First-principles data

Task: estimate the r2SCAN meta-GGA result for pyrite-type PtP<sub>2</sub>.
Answer: density 9.10 g/cm³, energy above competing phases -352 meV/atom and cohesive energy 4.94 eV/atom
In experiments on PtP2 (Pa-3), the density is 9.01 g/cm³.

Task: estimate the r2SCAN meta-GGA result for LaPdIn2 [Cmcm].
Answer: highest vibration at Γ, without the longitudinal shift 154 cm⁻¹, lowest optical vibration 67 cm⁻¹ and frequency of La in step with its own copies 98 cm⁻¹